DFT results

| Crystal | Symmetry | Theory | Result |
|---|---|---|---|
| YAl7N8 | Cm, monoclinic | HSE06 | unit cell volume (Z = 2) 359.7 Å³; volume per atom 11.24 Å³ |
| Zr3Be4Si2 | P-62m, hexagonal | r2SCAN | unit cell volume (9 atoms) 128.2 Å³; volume per atom 14.24 Å³ |
| Zr3GaC4 | Pm-3m, cubic | r2SCAN | unit cell volume 101.6 Å³; number of formula units Z 1 |
| GaSe | Fm-3m, cubic | LDA | unit cell volume (Z = 4) 156.8 Å³; volume per atom 19.61 Å³ |
| L12 CuNi3 | - | PET-OMat-S (machine-learned potential) | unit cell volume 43.86 Å³; number of atoms in the cell 4 |
| WVO4 | P21 | vdW-DF2 | unit cell volume (Z = 2) 134.2 Å³ |
| Y6NiZn5 | Cmmm, orthorhombic | r2SCAN | unit cell volume (24 atoms) 528.0 Å³; volume per atom 22.00 Å³ |
| YZr3B8 | P6/mmm, hexagonal | r2SCAN | unit cell volume 128.4 Å³; number of formula units Z 1; volume per atom 10.70 Å³ |
| Mg3Y3PtCuAl | P-6 | r2SCAN | unit cell volume (Z = 1) 199.5 Å³ |
| Sc8Zr2LiZn | I4/mmm | r2SCAN+SOC | unit cell volume 547.0 Å³; number of atoms in the cell 24; volume per atom 22.79 Å³ |
| Rb2Tl3InCr6O24 | Cm | r2SCAN+rVV10 | unit cell volume 1161 Å³; number of formula units Z 2 |
| Rb3Sc2PaS6 | C2/m, monoclinic | r2SCAN+rVV10 | unit cell volume 605.0 Å³; number of formula units Z 2 |
| alpha-CsPbI3 | Pm-3m | PBEsol | unit cell volume 245.3 Å³; number of atoms in the cell 5; volume per atom 49.07 Å³ |
| MgZnCd2F8 | Immm, orthorhombic | PET-MAD-S 1.6+D3(BJ) (machine-learned potential) | unit cell volume 313.8 Å³; number of atoms in the cell 24; volume per atom 13.07 Å³ |
| BeLu2P2S | P-6m2, hexagonal | PBE | unit cell volume (6 atoms) 143.2 Å³; volume per atom 23.87 Å³ |
| MnFeNiGa | F-43m, cubic | BLYP | unit cell volume 199.4 Å³; number of atoms in the cell 16; volume per atom 12.46 Å³ |
| Sr5Ga2 | C2/c, monoclinic | r2SCAN | unit cell volume 1137 Å³; number of formula units Z 4 |
| Ag3NOF8 | P4/n, tetragonal | r2SCAN+rVV10 | unit cell volume (26 atoms) 357.2 Å³ |
| LaTh3Zn2 | Fmm2, orthorhombic | PBEsol | unit cell volume (Z = 4) 621.7 Å³ |
| Cu2ZnGeS2Se2 | Fmm2, orthorhombic | SevenNet-l3i5 (machine-learned potential) | unit cell volume 663.8 Å³; number of formula units Z 4 |
| MnPt3 | I4/mmm, tetragonal | r2SCAN | unit cell volume (Z = 2) 120.2 Å³ |
| HfV2InC | P4/mmm, tetragonal | r2SCAN | unit cell volume 74.55 Å³; number of formula units Z 1 |
| LiH4BO4 | I-4 | r2SCAN | unit cell volume 153.0 Å³; number of atoms in the cell 20; volume per atom 7.650 Å³ |
| Sc2Be2C2S | R-3m, rhombohedral | r2SCAN | unit cell volume (hexagonal axes) 242.1 Å³; number of atoms in the cell 21 |